formula, symmetry, theory, result
wurtzite-stannite Cu2CdSiS4, -, r2SCAN meta-GGA, mean Cu on-site force constant 61 N/m; mean Cd on-site force constant 91 N/m; mean Si on-site force constant 282 N/m; mean S on-site force constant 167 N/m
Ba2Sr(BO3)2, R-3m, r2SCAN meta-GGA, mean Ba on-site force constant 97 N/m; mean Sr on-site force constant 151 N/m; mean B on-site force constant 594 N/m; mean O on-site force constant 276 N/m